Calculated properties

At the HSE06 with spin-orbit coupling level, Sr₂SbH (space group #129) shows a density-of-states mass of the n side's electrons of 0.87 mₑ and a calculated excess of its least direct gap over that gap of 0.25 eV.